compound & space group & case & method & ω at 50% κph accumulation (100 nm grains) [cm-1] & ω at 90% κph accumulation (100 nm grains) [cm-1] \\
\hline
BiCrSnO6 & No. 102 & at 600 K & r2SCAN+U & 87 & 225 \\
CuMg14AlO16 & P4/mmm & at 600 K & DFT (r2SCAN) & 192 & 455 \\
MnAlSi & No. 107 & at 300 K & DFT (r2SCAN) & 218 & 344 \\
SrAl2Te2Se2 & Cccm & at 600 K & r2SCAN+rVV10 & 42 & 336 \\
Ba3Al2P4 & No. 62 & at 600 K & r2SCAN+rVV10 & 38 & 194 \\
CsIn3 & No. 119 & at 300 K & DFT (r2SCAN) & 24 & 72 \\
KBaMnO4 & No. 62 & at 300 K & r2SCAN+U & 51 & 342 \\
ScNbO4 & No. 12 & at 600 K & DFT (r2SCAN) & 97 & 442 \\